Computed values

Compound, Symmetry, Method, Remark, Result
Fe3F8, "Cmmm, No. 65", r²SCAN+U, the magnetic order is undecided, net magnetic moment 0.00 μB per formula unit
Sr2Zn3As2O2, "I4/mmm, No. 139", DFT (r2SCAN), -, magnetic moment per formula unit 0.00 μB
BiScO4, I41md, hybrid DFT (HSE06), -, total spin moment 0.00 μB per formula unit
NdRhSi3, "I4mm, No. 107", DFT (r2SCAN), other calculations of this phase find no net moment, total magnetic moment per formula unit 3.18 μB
K2MnTiS4, "C2, No. 5", DFT (PBE), -, magnetic moment 0.00 μB per formula unit
NiCo5, "P2/m, No. 10", DFT (PBEsol), another spin order may be lower, net magnetic moment per formula unit 8.69 μB
Fe3Pd3Pt2, "Pmmm, No. 47", TPSS, -, magnetic moment per formula unit 10.94 μB
Ba6Mg15Mn8, "Fm-3m, No. 225", DFT (PBE), another spin order may be lower, net moment per formula unit 30.57 μB
CoNiCu, P3m1, RPBE, other calculations of this phase find no net moment, total magnetic moment per formula unit 2.18 μB
Y3InSb4O16, "P2/c, No. 13", hybrid DFT (HSE06), -, total spin moment per formula unit 0.00 μB
Mn2NiPt9, "P-3m1, No. 164", PBEsol+SOC, another spin order may be lower, magnetic moment 9.15 μB/formula unit
NdZn2Ga2, "I4/mmm, No. 139", DFT (r2SCAN), 4f moments left out, total magnetic moment 0.00 μB/formula unit
Sr16Sc7ZrW8O48, "P1, No. 1", r²SCAN+U, the magnetic order is undecided, net moment per formula unit 5.00 μB
double perovskite Sr2CoOsO6, "I4/m, No. 87", DFT (PBEsol), other calculations of this phase find no net moment, net moment 4.19 μB per formula unit
MgPt2Ru2IrO12, "Cmmm, No. 65", DFT (r2SCAN), the magnetic order is undecided, magnetic moment 0.00 μB/formula unit
SnReCl8, "P2, No. 3", r²SCAN+rVV10, -, magnetic moment per formula unit 0.00 μB
TiCrSe2, "P-31m, No. 162", TM, doubtful; another spin order may be lower, net moment per formula unit 2.24 μB
Co3In2P4, "P2_1/m, No. 11", r²SCAN+rVV10, -, total magnetic moment per formula unit 0.00 μB
SrBe2F6, "Fmm2, No. 42", DFT (r2SCAN), -, total spin moment 0.00 μB/formula unit
GaAl3As4, "P-4m2, No. 115", r²SCAN+rVV10, -, net moment 0.00 μB per formula unit
cubic Ag3PO4, -, DFT (r2SCAN), -, magnetic moment per formula unit 0.00 μB
NiZrWN4, "Cmcm, No. 63", DFT (r2SCAN), -, net moment per formula unit 0.00 μB
Th2Ag, "I4/mmm, No. 139", DFT (r2SCAN), -, total spin moment per formula unit 0.00 μB
GaBr, "Pnma, No. 62", r²SCAN+rVV10, -, net magnetic moment per formula unit 0.00 μB